First-principles data

According to DFT-PBEsol, RbMg4Sb3 (R-3m) has a volume of the conventional unit cell (hexagonal axes) of 742.7 Å³ and a number of atoms in the cell of 24.
At the r2SCAN+U level, cubic Rb₄CdPu₃O₁₂ (#229) shows a volume of the conventional unit cell (40 atoms) of 632.4 Å³.
At the DFT (r2SCAN) level, hexagonal Cs₂W₃O₉(TeO₃) (#173) shows a volume of the conventional unit cell (Z = 2) of 585.4 Å³ and a volume per atom of 16.26 Å³.
According to PET-OMAD-S (machine-learned potential), rhombohedral CaY₃Zn₈ (#160) has a volume of the conventional unit cell (hexagonal axes) of 662.8 Å³ and a number of formula units Z of 3.